According to rVV10, Te$_2$AsPCl$_2$ (space group Pm) has a cell volume of 159.5 Å³ and a number of atoms in the cell of 6.